Calculated properties

AlY$_{2}$Si (Amm2, no. 38); r²SCAN; orbital-resolved DOS at E$_{F}$ for Y 4d (eV⁻¹ per Y atom) 0.49; orbital-resolved DOS at E$_{F}$ for Al 3p (eV⁻¹ per Al atom) 0.19; orbital-resolved DOS at E$_{F}$ for Si 3p (eV⁻¹ per Si atom) 0.087
Sn$_{2}$Rh$_{2}$Ti (Pmmn, no. 59); r²SCAN; orbital-resolved DOS at E$_{F}$ for Ti 3d (eV⁻¹ per Ti atom) 0.65; orbital-resolved DOS at E$_{F}$ for Rh 4d (eV⁻¹ per Rh atom) 0.37; orbital-resolved DOS at E$_{F}$ for Sn 5s (eV⁻¹ per Sn atom) 0.032; orbital-resolved DOS at E$_{F}$ for Sn 5p (eV⁻¹ per Sn atom) 0.19
In$_{3}$Rh (Pnma, no. 62); r²SCAN; orbital-resolved DOS at E$_{F}$ for Rh 4d (eV⁻¹ per Rh atom) 0.45; orbital-resolved DOS at E$_{F}$ for In 5s (eV⁻¹ per In atom) 0.069; orbital-resolved DOS at E$_{F}$ for In 5p (eV⁻¹ per In atom) 0.29
ZnCu$_{3}$Y (I4mm, no. 107); r²SCAN; orbital-resolved DOS at E$_{F}$ for Y 4d (eV⁻¹ per Y atom) 0.97; orbital-resolved DOS at E$_{F}$ for Cu 3d (eV⁻¹ per Cu atom) 0.11; orbital-resolved DOS at E$_{F}$ for Zn 3d (eV⁻¹ per Zn atom) 0.011
Ca8CuIn2 (C2/m); r²SCAN; orbital-resolved DOS at E$_{F}$ for Ca 3d (eV⁻¹ per Ca atom) 0.54; orbital-resolved DOS at E$_{F}$ for Cu 3d (eV⁻¹ per Cu atom) 0.039; orbital-resolved DOS at E$_{F}$ for In 5s (eV⁻¹ per In atom) 0.012; orbital-resolved DOS at E$_{F}$ for In 5p (eV⁻¹ per In atom) 0.73
Zn$_{6}$AgCu (P-6m2, no. 187); r²SCAN; orbital-resolved DOS at E$_{F}$ for Cu 3d (eV⁻¹ per Cu atom) 0.063; orbital-resolved DOS at E$_{F}$ for Ag 4d (eV⁻¹ per Ag atom) 0.031; orbital-resolved DOS at E$_{F}$ for Zn 3d (eV⁻¹ per Zn atom) 0.005
Ag$_{4}$ScY (P4/mmm, no. 123); r²SCAN; orbital-resolved DOS at E$_{F}$ for Y 4d (eV⁻¹ per Y atom) 0.63; orbital-resolved DOS at E$_{F}$ for Sc 3d (eV⁻¹ per Sc atom) 0.70; orbital-resolved DOS at E$_{F}$ for Ag 4d (eV⁻¹ per Ag atom) 0.024
In$_{3}$Ni (Cmcm, no. 63); r²SCAN; orbital-resolved DOS at E$_{F}$ for Ni 3d (eV⁻¹ per Ni atom) 0.35; orbital-resolved DOS at E$_{F}$ for In 5s (eV⁻¹ per In atom) 0.077; orbital-resolved DOS at E$_{F}$ for In 5p (eV⁻¹ per In atom) 0.20
Ag15InAl4 (P4/mmm); r²SCAN; orbital-resolved DOS at E$_{F}$ for Ag 4d (eV⁻¹ per Ag atom) 0.049; orbital-resolved DOS at E$_{F}$ for In 5s (eV⁻¹ per In atom) 0.086; orbital-resolved DOS at E$_{F}$ for In 5p (eV⁻¹ per In atom) 0.54; orbital-resolved DOS at E$_{F}$ for Al 3p (eV⁻¹ per Al atom) 0.57
VY$_{6}$O$_{12}$ (R-3, no. 148); r²SCAN; orbital-resolved DOS at E$_{F}$ for Y 4d (eV⁻¹ per Y atom) 0.044; orbital-resolved DOS at E$_{F}$ for V 3d (eV⁻¹ per V atom) 0.025; orbital-resolved DOS at E$_{F}$ for O 2p (eV⁻¹ per O atom) 0.67
Pd5YCaGe2 (#123); r²SCAN; orbital-resolved DOS at E$_{F}$ for Ca 3d (eV⁻¹ per Ca atom) 0.20; orbital-resolved DOS at E$_{F}$ for Y 4d (eV⁻¹ per Y atom) 0.91; orbital-resolved DOS at E$_{F}$ for Pd 4d (eV⁻¹ per Pd atom) 0.30; orbital-resolved DOS at E$_{F}$ for Ge 4s (eV⁻¹ per Ge atom) 0.038; orbital-resolved DOS at E$_{F}$ for Ge 4p (eV⁻¹ per Ge atom) 0.58
Zn$_{2}$Ni$_{3}$V (P4/mmm, no. 123); r²SCAN; orbital-resolved DOS at E$_{F}$ for V 3d (eV⁻¹ per V atom) 1.36; orbital-resolved DOS at E$_{F}$ for Ni 3d (eV⁻¹ per Ni atom) 0.49; orbital-resolved DOS at E$_{F}$ for Zn 3d (eV⁻¹ per Zn atom) 0.010
NiZrHfSi2 (#12); r²SCAN; orbital-resolved DOS at E$_{F}$ for Hf 5d (eV⁻¹ per Hf atom) 0.97; orbital-resolved DOS at E$_{F}$ for Zr 4d (eV⁻¹ per Zr atom) 0.93; orbital-resolved DOS at E$_{F}$ for Ni 3d (eV⁻¹ per Ni atom) 0.54; orbital-resolved DOS at E$_{F}$ for Si 3p (eV⁻¹ per Si atom) 0.16
Sn$_{2}$IrY$_{6}$ (P-62m, no. 189); r²SCAN; orbital-resolved DOS at E$_{F}$ for Y 4d (eV⁻¹ per Y atom) 0.85; orbital-resolved DOS at E$_{F}$ for Ir 5d (eV⁻¹ per Ir atom) 0.44; orbital-resolved DOS at E$_{F}$ for Sn 5s (eV⁻¹ per Sn atom) 0.018; orbital-resolved DOS at E$_{F}$ for Sn 5p (eV⁻¹ per Sn atom) 0.22
SrSn4 (Imma); r²SCAN; orbital-resolved DOS at E$_{F}$ for Sr 4d (eV⁻¹ per Sr atom) 0.29; orbital-resolved DOS at E$_{F}$ for Sn 5s (eV⁻¹ per Sn atom) 0.073; orbital-resolved DOS at E$_{F}$ for Sn 5p (eV⁻¹ per Sn atom) 0.38
SnRh$_{2}$As (P2$_{1}$/c, no. 14); r²SCAN; orbital-resolved DOS at E$_{F}$ for Rh 4d (eV⁻¹ per Rh atom) 0.20; orbital-resolved DOS at E$_{F}$ for Sn 5s (eV⁻¹ per Sn atom) 0.023; orbital-resolved DOS at E$_{F}$ for Sn 5p (eV⁻¹ per Sn atom) 0.097; orbital-resolved DOS at E$_{F}$ for As 4s (eV⁻¹ per As atom) 0.025; orbital-resolved DOS at E$_{F}$ for As 4p (eV⁻¹ per As atom) 0.14
IrRhLa$_{2}$B$_{2}$N$_{2}$ (P-4m2, no. 115); r²SCAN; orbital-resolved DOS at E$_{F}$ for La 5d (eV⁻¹ per La atom) 0.25; orbital-resolved DOS at E$_{F}$ for La 4f (eV⁻¹ per La atom) 0.037; orbital-resolved DOS at E$_{F}$ for Rh 4d (eV⁻¹ per Rh atom) 0.14; orbital-resolved DOS at E$_{F}$ for Ir 5d (eV⁻¹ per Ir atom) 0.17; orbital-resolved DOS at E$_{F}$ for B 2p (eV⁻¹ per B atom) 0.17; orbital-resolved DOS at E$_{F}$ for N 2p (eV⁻¹ per N atom) 0.057
Rh$_{5}$Ti$_{2}$MgB$_{2}$ (P4/mbm, no. 127); r²SCAN; orbital-resolved DOS at E$_{F}$ for Ti 3d (eV⁻¹ per Ti atom) 0.50; orbital-resolved DOS at E$_{F}$ for Rh 4d (eV⁻¹ per Rh atom) 0.24; orbital-resolved DOS at E$_{F}$ for B 2p (eV⁻¹ per B atom) 0.088
Ti$_{6}$CrS$_{12}$ (C2/m, no. 12); r²SCAN; orbital-resolved DOS at E$_{F}$ for Cr 3d (eV⁻¹ per Cr atom) 0.58; orbital-resolved DOS at E$_{F}$ for Ti 3d (eV⁻¹ per Ti atom) 0.80; orbital-resolved DOS at E$_{F}$ for S 3p (eV⁻¹ per S atom) 0.087
RhNi$_{6}$W (I4/mmm, no. 139); r²SCAN; orbital-resolved DOS at E$_{F}$ for W 5d (eV⁻¹ per W atom) 0.79; orbital-resolved DOS at E$_{F}$ for Ni 3d (eV⁻¹ per Ni atom) 1.07; orbital-resolved DOS at E$_{F}$ for Rh 4d (eV⁻¹ per Rh atom) 0.34
SnRh$_{3}$La$_{6}$ (P2$_{1}$/m, no. 11); r²SCAN; orbital-resolved DOS at E$_{F}$ for La 5d (eV⁻¹ per La atom) 0.82; orbital-resolved DOS at E$_{F}$ for La 4f (eV⁻¹ per La atom) 0.073; orbital-resolved DOS at E$_{F}$ for Rh 4d (eV⁻¹ per Rh atom) 0.11; orbital-resolved DOS at E$_{F}$ for Sn 5s (eV⁻¹ per Sn atom) 0.014; orbital-resolved DOS at E$_{F}$ for Sn 5p (eV⁻¹ per Sn atom) 0.36
Ni3PtGe4 (Pm); r²SCAN; orbital-resolved DOS at E$_{F}$ for Ni 3d (eV⁻¹ per Ni atom) 0.38; orbital-resolved DOS at E$_{F}$ for Pt 5d (eV⁻¹ per Pt atom) 0.19; orbital-resolved DOS at E$_{F}$ for Ge 4s (eV⁻¹ per Ge atom) 0.067; orbital-resolved DOS at E$_{F}$ for Ge 4p (eV⁻¹ per Ge atom) 0.21
Rh2VAl (I4/mmm); r²SCAN; orbital-resolved DOS at E$_{F}$ for Rh 4d (eV⁻¹ per Rh atom) 0.31; orbital-resolved DOS at E$_{F}$ for V 3d (eV⁻¹ per V atom) 0.89; orbital-resolved DOS at E$_{F}$ for Al 3p (eV⁻¹ per Al atom) 0.18
Al$_{6}$Mn$_{2}$Zr$_{3}$ (Pmmn, no. 59); r²SCAN; orbital-resolved DOS at E$_{F}$ for Zr 4d (eV⁻¹ per Zr atom) 0.97; orbital-resolved DOS at E$_{F}$ for Mn 3d (eV⁻¹ per Mn atom) 0.92; orbital-resolved DOS at E$_{F}$ for Al 3p (eV⁻¹ per Al atom) 0.20
MnBi$_{2}$SbO$_{8}$ (Cmmm, no. 65); r2SCAN+U; orbital-resolved DOS at E$_{F}$ for Bi 6s (eV⁻¹ per Bi atom) 0.30; orbital-resolved DOS at E$_{F}$ for Bi 6p (eV⁻¹ per Bi atom) 0.010; orbital-resolved DOS at E$_{F}$ for Mn 3d (eV⁻¹ per Mn atom) 0.11; orbital-resolved DOS at E$_{F}$ for Sb 5s (eV⁻¹ per Sb atom) 0.010; orbital-resolved DOS at E$_{F}$ for Sb 5p (eV⁻¹ per Sb atom) 0.036; orbital-resolved DOS at E$_{F}$ for O 2p (eV⁻¹ per O atom) 0.18
PtIrNi$_{6}$ (P4/mmm, no. 123); r²SCAN; orbital-resolved DOS at E$_{F}$ for Ni 3d (eV⁻¹ per Ni atom) 1.33; orbital-resolved DOS at E$_{F}$ for Ir 5d (eV⁻¹ per Ir atom) 0.96; orbital-resolved DOS at E$_{F}$ for Pt 5d (eV⁻¹ per Pt atom) 0.69
Y$_{2}$PSe (Pmmn, no. 59); r²SCAN; orbital-resolved DOS at E$_{F}$ for Y 4d (eV⁻¹ per Y atom) 0.45; orbital-resolved DOS at E$_{F}$ for P 3p (eV⁻¹ per P atom) 0.051; orbital-resolved DOS at E$_{F}$ for Se 4p (eV⁻¹ per Se atom) 0.054
AgNiSr$_{2}$P$_{2}$ (P-6m2, no. 187); r²SCAN; orbital-resolved DOS at E$_{F}$ for Sr 4d (eV⁻¹ per Sr atom) 0.12; orbital-resolved DOS at E$_{F}$ for Ni 3d (eV⁻¹ per Ni atom) 0.99; orbital-resolved DOS at E$_{F}$ for Ag 4d (eV⁻¹ per Ag atom) 0.066; orbital-resolved DOS at E$_{F}$ for P 3p (eV⁻¹ per P atom) 0.31
SnPd$_{2}$BaSb (P2$_{1}$/m, no. 11); r²SCAN; orbital-resolved DOS at E$_{F}$ for Ba 5d (eV⁻¹ per Ba atom) 0.50; orbital-resolved DOS at E$_{F}$ for Pd 4d (eV⁻¹ per Pd atom) 0.32; orbital-resolved DOS at E$_{F}$ for Sn 5s (eV⁻¹ per Sn atom) 0.073; orbital-resolved DOS at E$_{F}$ for Sn 5p (eV⁻¹ per Sn atom) 0.47; orbital-resolved DOS at E$_{F}$ for Sb 5s (eV⁻¹ per Sb atom) 0.031; orbital-resolved DOS at E$_{F}$ for Sb 5p (eV⁻¹ per Sb atom) 0.67
Pd$_{4}$SrSi$_{4}$ (I4/m, no. 87); r²SCAN; orbital-resolved DOS at E$_{F}$ for Sr 4d (eV⁻¹ per Sr atom) 0.27; orbital-resolved DOS at E$_{F}$ for Pd 4d (eV⁻¹ per Pd atom) 0.055; orbital-resolved DOS at E$_{F}$ for Si 3p (eV⁻¹ per Si atom) 0.14
BaB$_{3}$F$_{12}$ (P6$_{3}$/m, no. 176); r²SCAN; orbital-resolved DOS at E$_{F}$ for Ba 5d (eV⁻¹ per Ba atom) 0.009; orbital-resolved DOS at E$_{F}$ for B 2p (eV⁻¹ per B atom) 0.003; orbital-resolved DOS at E$_{F}$ for F 2p (eV⁻¹ per F atom) 0.97
Ga$_{2}$NiY$_{8}$ (C2/m, no. 12); r²SCAN; orbital-resolved DOS at E$_{F}$ for Y 4d (eV⁻¹ per Y atom) 0.80; orbital-resolved DOS at E$_{F}$ for Ni 3d (eV⁻¹ per Ni atom) 0.46; orbital-resolved DOS at E$_{F}$ for Ga 4s (eV⁻¹ per Ga atom) 0.014; orbital-resolved DOS at E$_{F}$ for Ga 4p (eV⁻¹ per Ga atom) 0.23